crystal & space group & theory & result \\
\hline
CrSb$_2$ & No. 140 & HSE & unit cell volume 268.3 Å³; number of atoms in the cell 12; volume per atom 22.36 Å³ \\
hcp Pt & - & MEAM (force field) & unit cell volume 30.10 Å³; number of atoms in the cell 2 \\
HfWTe8 & P422 & PET-OMat-S (machine-learned potential) & unit cell volume 303.0 Å³; number of formula units Z 1 \\
TiNb$_3$O$_8$ & No. 71 & PET-OMat-S (machine-learned potential) & unit cell volume (24 atoms) 285.6 Å³ \\
AgCl & No. 136 & GGA-PBEsol & unit cell volume 213.1 Å³; number of atoms in the cell 8 \\
CoNi$_5$Pd$_{12}$ & No. 65 & r²SCAN & unit cell volume 491.8 Å³; number of atoms in the cell 36; volume per atom 13.66 Å³ \\
LaRuPb & No. 129 & r²SCAN & unit cell volume 157.0 Å³; number of atoms in the cell 6 \\
ScMn3S4 & R-3m & optPBE-vdW & unit cell volume (hexagonal axes, Z = 3) 416.2 Å³; volume per atom 17.34 Å³ \\
WTi$_3$Si$_3$Ge & No. 6 & PET-OMat-S (machine-learned potential) & unit cell volume (Z = 1) 121.6 Å³; volume per atom 15.20 Å³ \\
BaSeO$_4$ & No. 216 & GGA-PBE & unit cell volume (Z = 4) 465.8 Å³; volume per atom 19.41 Å³ \\
CoC$_4$N$_2$H$_4$Cl$_2$ & No. 65 & rVV10 & unit cell volume (Z = 2) 287.1 Å³ \\
Sr$_2$AuP & No. 160 & PBEsol+D3(BJ) & unit cell volume (hexagonal axes) 349.3 Å³; number of formula units Z 3 \\
HfTaSi & Pnma & AM05 & unit cell volume 206.1 Å³; number of atoms in the cell 12; volume per atom 17.17 Å³ \\
Ca$_8$Sc$_2$Pd$_{30}$Ge$_5$ & No. 166 & r²SCAN & unit cell volume (hexagonal axes, Z = 3) 2398 Å³ \\
LuIn3GaN5 & R3m & PET-OMat-S (machine-learned potential) & unit cell volume (hexagonal axes, Z = 3) 462.1 Å³; volume per atom 15.40 Å³ \\
Na3PS4 & P-421c & DFT-LDA & unit cell volume (Z = 2) 314.8 Å³ \\